First-principles data

Q: What does r2SCAN meta-GGA give for monoclinic KTlSe$_3$ (P2$_1$/c)?
A: The bulk modulus B is 17 GPa.